monoclinic Mg5ZnO6 in #12, O_i, in the growth that favours it most / r²SCAN with HSE06 band edges (remark: further charges may be stable) / formation energy with the Fermi level at midgap: 3.63 eV
glassy La18.18O63.64Si18.18, Cl_i, mean over sites / HSE (remark: this method missed its lab check; a learned potential made the glass) / vertical trap level above the valence band edge for q = +1 → 0: 5.36 eV / E_CBM − ε_vert(+1→0): 0.49 eV / vertical trap level above the valence band edge for q = 0 → -1: 3.04 eV / E_CBM − ε_vert(0→-1): 2.81 eV
orthorhombic NbRh5 in #65 / r²SCAN / magnetic moment: 0.00 μB per atom
orthorhombic Cu4Te5Se in #59 / r²SCAN / electron occupation of the 3d subshell per copper atom: 9.7 / centre of gravity of the occupied Cu 3d states with respect to the Fermi energy: -2.87 eV / electron occupation of the 5s subshell per tellurium atom: 1.9 / centre of gravity of the occupied Te 5s states with respect to the Fermi energy: -11.51 eV / electron occupation of the 5p subshell per tellurium atom: 4.3 / centre of gravity of the occupied Te 5p states with respect to the Fermi energy: -3.22 eV
NbTaCr in Imma / HSE / V/N: 16.3 A^3/atom
cubic ZnS2 in #205, n-type carriers / HSE06 + SOC / S at carrier concentration 1e+18 cm⁻³ and T = 300 K: -586 μV K⁻¹ / S at carrier concentration 1e+19 cm⁻³ and T = 300 K: -388 μV K⁻¹ / S at carrier concentration 1e+20 cm⁻³ and T = 300 K: -200 μV K⁻¹ / S at carrier concentration 1e+21 cm⁻³ and T = 300 K: -66 μV K⁻¹
orthorhombic Al3As2Sb in #36, on the lattice of Ga3As2Sb / GGA-PBEsol / theoretical minimum direct energy gap: 1.167 eV
monoclinic Zn2GaAsO6 in #15 / r²SCAN / rigidity modulus: 64.4 GPa / E: 172 GPa / negative ratio of transverse to axial strain: 0.34 / calculated density: 5.89 g/cc / bulk modulus B: 174 GPa / universal elastic anisotropy (AU): 1.6
largely disordered IrLu in contact with amorphous HfO2, with 7 O/nm² at the interface / r²SCAN with HSE06 band edges (remark: a learned potential made the glass; doubtful) / hole barrier height: 4.102 eV
monoclinic K2HfF6 in #15 / r²SCAN shifted to the HSE06 gap / lowest photon energy with direct absorption coefficient α_dir ≥ 1 μm⁻¹: 9.22 eV / theoretical optical absorption onset relative to Eg: 0.43 eV / lowest photon energy with direct absorption coefficient α_dir ≥ 10 μm⁻¹: 9.59 eV / direct absorption coefficient at 589 nm: 0.00 per μm / η_max of an ideal 0.5 μm thick solar cell (direct transitions only): 0.0 %
tetragonal Ti3WIr2 in #123 / r²SCAN / total DOS at the Fermi energy calculated with SOC: 0.63 per eV per atom / cohesive energy with SOC: 6.39 eV/atom
monoclinic PbSnO3 in #12, (1 0 0)-oriented surface, 18.8 Å film / revTPSS / E_vac − E_VBM: 6.38 eV
tetragonal Ta2SiH in #140 / r²SCAN / plasma energy ħω_p: 4.70 eV / square root of the mean-square Fermi velocity: 5.13 ×10⁵ m/s / figure of merit ρ0λ: 13.6 ×10⁻¹⁶ Ω m² / smallest intraband plasma frequency: 4.20 eV / maximum Drude plasma frequency: 5.56 eV / resistivity–mean free path product along the best axis: 9.86 ×10⁻¹⁶ Ω m²
tetragonal NaHg2InS4 in #121 / r²SCAN+rVV10 / conduction-band density-of-states effective mass: 0.15 m0 / NC (300 K): 1.4e+18 per cm³ / energy separation to the next conduction band: 2.74 eV / hole effective mass: 0.79 m0 / mh* (DOS): 0.81 m0 / VB effective density of states at room temperature: 1.8e+19 per cm³
orthorhombic Y3Rh4Sn4 in #71 / r²SCAN / DOS(EF): 0.52 per eV per atom
orthorhombic perovskite SrOsO3 / HSE / theoretical bandgap energy: 0.00 eV
Pd8Au2Te in Immm / r²SCAN / resistivity–mean free path product along the worst axis: 18.0 ×10⁻¹⁶ Ω m²
tetragonal ScLiIn2 in #123 / MACE-MPA-0 (machine-learned potential) (remark: doubtful: it relaxed to a cell whose proportions differ from the given one's by over 8%) / ΔHf: -0.39 eV/atom
tetragonal CoPt9Zn2 in #123 / r²SCAN (remark: metallic, and in good metals electrons carry most of the heat) / K/G: 2.90 / longitudinal elastic wave velocity (vl): 4.37 km/s / transverse wave speed cT: 2.13 km/s / mean sound velocity vm: 2.39 km/s / Debye temperature θD: 291 K / κL,min: 0.80 W/(m K)
rhombohedral CB4Cl6O in #160, at 2 GPa / HSE06+D3 / volumetric strain: -15.98 %
monoclinic Hf2Zr2FeNiAs2 in #6 / r²SCAN / density of states N(E) averaged over approximately EF ± 0.4 eV: 0.675 states/eV per atom / mixing enthalpy with respect to Pm Zr4FeNiAs2 and Pm Hf4FeNiAs2: 1.884 meV per atom
hexagonal Dy(OH)3 in P63/m / r²SCAN / me*: 0.59 m0
glassy Se51As34Ge15 / r²SCAN+rVV10 (remark: a learned potential made the glass; this method failed its lab check; its conductivities tend to be low) / harmonic (Allen-Feldman) thermal conductivity at 100 K: 0.134 W/(m K) / harmonic (Allen-Feldman) thermal conductivity at 150 K: 0.143 W/(m K) / harmonic (Allen-Feldman) thermal conductivity at 200 K: 0.147 W/(m K) / harmonic (Allen-Feldman) thermal conductivity at 250 K: 0.149 W/(m K) / harmonic (Allen-Feldman) thermal conductivity at 400 K: 0.151 W/(m K) / harmonic (Allen-Feldman) thermal conductivity at 500 K: 0.152 W/(m K)
tetragonal RbBaTeF in #129 / r²SCAN / theoretical minimum direct energy gap: 2.105 eV
rhombohedral ZnSc2GeO6 in #146 / r²SCAN (remark: signs depend on the cell's orientation) / d33 coefficient for second-harmonic generation: -2.43 pm/V / d31 coefficient for second-harmonic generation: 2.19 pm/V / d11 coefficient for second-harmonic generation: 1.41 pm/V / d22 coefficient for second-harmonic generation: 0.15 pm/V
Ti4NbCo in C2/m / r²SCAN / N_3d(EF) of Ti in states/(eV·Ti atom): 1.10 / N_4d(EF) of Nb in states/(eV·Nb atom): 0.91 / N_3d(EF) of Co in states/(eV·Co atom): 0.33
tetragonal Mg6ZnO7 in #139, +2.4% biaxial strain in the (110) plane / HSE06+BSE / binding energy Eb of the lowest-energy direct exciton: 0.495 eV / excitation energy of the lowest-lying bright excitonic state: 4.793 eV / refractive index at 589 nm including excitonic effects: 1.862
monoclinic La8Zn2In in #12 / r²SCAN / ΔHf: -0.25 eV/atom
monoclinic Rb2Cu3F8 in #12 / HSE / highest Cu on-site moment magnitude within atom-centered spheres: 0.83 μB
rhombohedral Sc4Rh2AuCu in #166, (10-10)-oriented surface, 6.6 Å film / GGA-PBEsol / WF: 3.49 eV
LaAg2Ga2 in I4/mmm / PET-MAD-S 1.6 (machine-learned potential) / lowest q = 0 optical phonon frequency ν_opt (minus sign if imaginary): 68.31 cm^-1
triclinic Ag8Cd15Al8ReO32 in #1 / r²SCAN / rigidity modulus: 20 GPa / E: 55 GPa